DFT results

Q: What does GGA-PBEsol give for Mn$_{2}$Al$_{3}$Ga$_{3}$ (space group C222)?
A: The longest Mn–neighbour distance in the first coordination sphere is 2.719 Å.

Q: What does rVV10 give for NbMn$_{2}$Te$_{6}$ (space group C2/m) (+1.6% biaxial strain in the (010) plane)?
A: The longest Mn–neighbour distance in the first coordination sphere is 2.756 Å and the lattice strain Δd/d$_{0}$ of the (010) planes is -0.491 %.